First-principles data

With DFT (r2SCAN), we obtain for SrNi$_{4}$As$_{2}$ (Cmmm) a magnetic moment of 0.08 μB per atom. With DFT (r2SCAN), we obtain for LiZnCo$_{4}$Mo$_{2}$N$_{8}$ (P$\bar{4}$2m) a magnetic moment of 0.00 μB per atom. With DFT (r2SCAN), we obtain for Ti2CrIr (Fm-3m) a magnetic moment of 0.21 μB per atom. Calculations on SrCaMnRuO$_{6}$ (P2$_{1}$) with r2SCAN+U yield a magnetic moment of 0.10 μB per atom. With r2SCAN+U+rVV10, we obtain for Zn$_{2}$Mo$_{3}$O$_{8}$ (P6$_{3}$mc) a magnetic moment of 0.00 μB per atom. With DFT (r2SCAN), we obtain for NbFeCoZn (F$\bar{4}$3m) a magnetic moment of 0.00 μB per atom. With r2SCAN+rVV10, we obtain for K3FeAs2 (Ibam) a magnetic moment of 0.00 μB per atom. With DFT (r2SCAN), we obtain for Mg2Cu3Ge (P4132) a magnetic moment of 0.00 μB per atom. With DFT (r2SCAN), we obtain for CeCrGe$_{3}$ (P6$_{3}$/mmc) a magnetic moment of 0.00 μB per atom. Calculations on iron diboride (FeB$_{2}$) (P6/mmm) (fixed MoB$_{2}$ cell) with optB88-vdW yield a magnetic moment of 1.01 μB per atom. With r2SCAN+rVV10, we obtain for Cs$_{2}$VTe$_{3}$ (Cmcm) a magnetic moment of 0.00 μB per atom. Calculations on Cd$_{2}$CrAl$_{3}$O$_{8}$ (R$\bar{3}$m) with hybrid DFT (HSE06) yield a magnetic moment of 0.21 μB per atom. With MVS, we obtain for Ti$_{4}$N (Pm$\bar{3}$m) (fixed Zr$_{4}$N cell) a magnetic moment of 0.24 μB per atom. With revPBE+D3, we obtain for Ba$_{2}$GdInTe$_{5}$ (Cmc2$_{1}$) (remark: in its own antiferromagnetic order) a magnetic moment of 0.00 μB per atom. With DFT (r2SCAN), we obtain for Sc$_{4}$PtAl (F$\bar{4}$3m) a magnetic moment of 0.17 μB per atom. Calculations on Ca7Bi2SiO6 (Ccce) with DFT (r2SCAN) yield a magnetic moment of 0.00 μB per atom. With DFT (r2SCAN), we obtain for Nb$_{2}$Mn (Cmmm) (remark: the magnetic order is undecided) a magnetic moment of 0.12 μB per atom. Calculations on Ni5(SeO3)4Cl2 (P-1) with r2SCAN+U yield a magnetic moment of 0.09 μB per atom. Calculations on TaRhZn (P4/nmm) with DFT (r2SCAN) yield a magnetic moment of 0.00 μB per atom. With r2SCAN+rVV10, we obtain for ZnGa$_{10}$Al$_{2}$As$_{2}$Se$_{13}$ (Cm) a magnetic moment of 0.00 μB per atom. Calculations on MnHfSe$_{4}$ (P2/m) with r2SCAN+rVV10 yield a magnetic moment of 0.00 μB per atom. Calculations on Y2Mn2O3S2 (I-4m2) with DFT (r2SCAN) yield a magnetic moment of 0.00 μB per atom. Calculations on CsCrH$_{2}$F$_{6}$ (C2/c) with r2SCAN+U+rVV10 yield a magnetic moment of 0.30 μB per atom. With DFT (r2SCAN), we obtain for Rb3AuF7 (P4/mbm) a magnetic moment of 0.00 μB per atom. Calculations on AgPb$_{2}$NpS$_{5}$ (Cmc2$_{1}$) with r2SCAN+rVV10 yield a magnetic moment of 0.22 μB per atom. With DFT (r2SCAN), we obtain for NiOsF$_{6}$ (R$\bar{3}$) (remark: the magnetic order is undecided) a magnetic moment of 0.00 μB per atom. Calculations on BiRu2O6 (P-31m) with DFT (r2SCAN) yield a magnetic moment of 0.00 μB per atom. With DFT (r2SCAN), we obtain for Co$_{3}$NiGe$_{4}$ (R3) a magnetic moment of 0.00 μB per atom. Calculations on Ba$_{5}$TbTe$_{3}$ (P6$_{3}$/mmc) with DFT (r2SCAN) (remark: 4f moments left out; the magnetic order is undecided) yield a magnetic moment of 0.11 μB per atom. With optB88-vdW, we obtain for NbMn2 (P63/mmc) (remark: in its own antiferromagnetic order) a magnetic moment of 0.00 μB per atom. Calculations on a CaMnAsH(100) slab (P4/nmm) (thickness t = 7.6 Å) with DFT-PBEsol yield a magnetic moment of 0.56 μB per atom. With HSE06+D3, we obtain for Ag2CdSiTe3Se (Cm) a magnetic moment of 0.00 μB per atom.